With MACE-MPA-0 (machine-learned potential), we obtain for TaNbP₂ [Pmm2, orthorhombic] a unit-cell volume of 124.0 Å³ and a number of formula units Z of 2.
With r²SCAN+rVV10, we obtain for CsPaS3 [P63/mmc] a unit cell volume of 328.0 Å³ and a number of atoms in the cell of 10.
Calculations on GaAl₃PSb₂As [Pm, monoclinic] with DFT (PBEsol) yield a unit cell volume of 200.1 Å³, a number of formula units Z of 1 and a volume per atom of 25.02 Å³.
Calculations on Tl3MnFeTe4 [P1] with r2SCAN meta-GGA yield a unit cell volume of 314.5 Å³ and a number of formula units Z of 1.
With r2SCAN meta-GGA, we obtain for BeZn₃S₄ [I-42m, tetragonal] a volume of the unit cell (Z = 2) of 290.3 Å³ and a volume per atom of 18.14 Å³.
Calculations on LiCaCuGeSe₄ [I-4, tetragonal] with r2SCAN meta-GGA yield a volume of the conventional unit cell of 374.1 Å³ and a number of formula units Z of 2.
Calculations on Zn₂P₂S₆ [C2/m, monoclinic] with r2SCAN meta-GGA yield a cell volume V of 415.8 Å³ and a number of formula units Z of 2.
Calculations on Zn₅Se₃Cl₄ [C2/m, monoclinic] with HSE06 hybrid DFT yield a unit cell volume (Z = 4) of 1268 Å³ and a volume per atom of 26.42 Å³.
Calculations on cubic antiperovskite Ba₃SnO with DFT (PBEsol) yield a conventional cell volume (5 atoms) of 156.4 Å³.
With revPBE, we obtain for NbAu2 [P6/mmm] a unit cell volume (Z = 1) of 53.37 Å³.
Calculations on CrVBi₂ [P-3m1, trigonal] with PET-OMat-S (machine-learned potential) yield a conventional cell volume of 92.23 Å³ and a number of formula units Z of 1.
Calculations on Pt₁₅WSe₁₆ [Fmm2, orthorhombic] with r2SCAN meta-GGA yield a volume of the conventional unit cell (Z = 4) of 2781 Å³.
Calculations on MgSnSe3 [R-3] with r²SCAN+rVV10 yield a unit cell volume (hexagonal axes, Z = 6) of 729.6 Å³ and a volume per atom of 24.32 Å³.
Calculations on β-ZrNI with r²SCAN+D4 yield a unit-cell volume (hexagonal axes, Z = 6) of 383.6 Å³.
With r²SCAN+D3(BJ)-ATM+SOC, we obtain for FrAgCuPo₂ [I-4m2, tetragonal] a cell volume (10 atoms) of 331.0 Å³.
Calculations on Ni3Al2Si [P4/mmm] with SevenNet-0 (machine-learned potential) yield a unit cell volume (6 atoms) of 71.31 Å³ and a volume per atom of 11.89 Å³.
With DFT-LDA, we obtain for PtCoGeSi [P4mm] a volume of the unit cell (Z = 1) of 52.85 Å³.
With r²SCAN+rVV10, we obtain for LaCuOSe [P4/nmm, tetragonal] a conventional cell volume of 142.7 Å³ and a number of formula units Z of 2.
With r²SCAN+U, we obtain for orthorhombic La2CoO4 [Cmce] a unit-cell volume of 390.0 Å³ and a number of atoms in the cell of 28.
Calculations on Sr2CN2I2 [C2/m] with DFT (PBEsol) yield a unit-cell volume of 381.5 Å³ and a number of formula units Z of 2.
Calculations on AgAl2S4 [P-42m] with optB88-vdW yield a cell volume V of 156.8 Å³, a number of atoms in the cell of 7 and a volume per atom of 22.40 Å³.
With PET-OMAD-S (machine-learned potential), we obtain for Hf₂TiSiO₈ [I-4m2, tetragonal] a volume of the unit cell of 272.2 Å³ and a number of atoms in the cell of 24.
Calculations on CsHTe [P2₁/m, monoclinic] with r2SCAN meta-GGA yield a volume of the conventional unit cell of 242.1 Å³ and a number of atoms in the cell of 6.
With r2SCAN meta-GGA, we obtain for InGa₄Al₃As₈ [R3m, rhombohedral] a unit cell volume (hexagonal axes, 48 atoms) of 1127 Å³.
With SevenNet-l3i5 (machine-learned potential), we obtain for WZr₂TiN₄ [Pmm2, orthorhombic] a unit cell volume of 89.25 Å³, a number of formula units Z of 1 and a volume per atom of 11.16 Å³.
Calculations on GeSiBr [P6₃/mmc, hexagonal] with r2SCAN meta-GGA yield a volume of the conventional unit cell (Z = 4) of 313.7 Å³.
With r²SCANh, we obtain for BaSr4S5 [P4/mmm] a unit-cell volume of 1150 Å³ and a number of atoms in the cell of 40.
Calculations on Cd₄Se₃S₅ [R3, rhombohedral] with r2SCAN meta-GGA yield a unit cell volume (hexagonal axes) of 813.2 Å³ and a number of atoms in the cell of 36.
Calculations on WBC [P-6m2, hexagonal] with DFT (PBEsol) yield a unit cell volume of 26.91 Å³, a number of formula units Z of 1 and a volume per atom of 8.971 Å³.
With rSCAN, we obtain for HfZr₂O₆ [P-3m1, trigonal] a cell volume V (9 atoms) of 97.52 Å³ and a volume per atom of 10.84 Å³.
Calculations on Na₂GeBr₂Cl₂ [Cmmm, orthorhombic] with TM yield a cell volume V of 360.6 Å³ and a number of atoms in the cell of 14.
Calculations on D022 NbAl3 [I4/mmm] with PET-OMAD-S (machine-learned potential) yield a volume of the unit cell of 125.2 Å³ and a number of formula units Z of 2.